Computed values

MgHgSe2 [P3m1] (-0.75% uniaxial strain along [1-100]) was studied in PW91, where its energy difference ΔE with respect to the unstrained lattice equals 0.214 meV/atom and its uniaxial stress σ (positive in tension) equals -0.300 GPa.

Within SevenNet-0 (machine-learned potential), beta-Sn (+3% biaxial strain in the (001) plane) is found to have an energy difference ΔE with respect to the unstrained lattice of 9.795 meV/atom and a direction-averaged in-plane stress σ<sub>ip</sub> (positive for tension) of 1.710 GPa.

Within DFT (PBEsol), an atomically thin sheet of Ge<sub>2</sub>SSe (+4% uniaxial strain along a shortest lattice vector, other dimensions held) is found to have an energy difference ΔE with respect to the unstrained lattice of 9.596 meV/atom and a uniaxial stress as force per unit width (positive for tension) of 2.050 N/m.

GaAlN2 [P4/mmm] (-3% uniaxial strain along [001]) was studied in DFT (PBE), where its energy difference ΔE with respect to the unstrained lattice equals 7.456 meV/atom and its uniaxial stress σ (positive in tension) equals -8.937 GPa.

zinc blende AlSb (+3% uniaxial strain along [110]) was studied in revPBE+D3, where its energy difference ΔE with respect to the unstrained lattice equals 6.536 meV/atom and its uniaxial stress σ (positive in tension) equals 2.306 GPa.

Within MACE-MPA-0+D3(BJ) (machine-learned potential), rhombohedral LaLuAl<sub>2</sub>O<sub>6</sub> [#155] (-1% uniaxial strain along [0001]) is found to have an energy difference ΔE with respect to the unstrained lattice of 1.161 meV/atom and a uniaxial stress σ (positive in tension) of -3.603 GPa.

monoclinic CdHg<sub>2</sub>ZnS<sub>4</sub> [#8] (+1.5% shear strain between [010] and [100]) was studied in DFT (PBE), where its energy difference ΔE with respect to the unstrained lattice equals 0.233 meV/atom and its tangential stress equals 0.211 GPa.

rock salt PbSe (-1% biaxial strain in the (111) plane) was studied in GFN1-xTB (tight binding), where its energy difference ΔE with respect to the unstrained lattice equals 1.395 meV/atom and its direction-averaged in-plane stress σ<sub>ip</sub> (positive for tension) equals -0.858 GPa.

wurtzite AlN [#186] (+1.2% biaxial strain in the (0001) plane) was studied in PET-OMAD-S (machine-learned potential), where its energy difference ΔE with respect to the unstrained lattice equals 4.048 meV/atom and its direction-averaged in-plane stress σ<sub>ip</sub> (positive for tension) equals 5.014 GPa.

SnGe3Si2N8 [Pm] (-1.6% biaxial strain in the (001) plane) was studied in CHGNet 0.3.0 (machine-learned potential), where its energy difference ΔE with respect to the unstrained lattice equals 4.466 meV/atom and its direction-averaged in-plane stress σ<sub>ip</sub> (positive for tension) equals -3.462 GPa.

B2 CoAl [Pm-3m] (+2.25% uniaxial strain along [110]) was studied in SevenNet-l3i5 (machine-learned potential), where its energy difference ΔE with respect to the unstrained lattice equals 4.240 meV/atom and its uniaxial stress σ (positive in tension) equals 5.188 GPa.

Within DFT (r2SCAN), rock salt ZrC [#225] (+1.5% biaxial strain in the (001) plane) is found to have an energy difference ΔE with respect to the unstrained lattice of 9.257 meV/atom and a direction-averaged in-plane stress σ<sub>ip</sub> (positive for tension) of 7.298 GPa.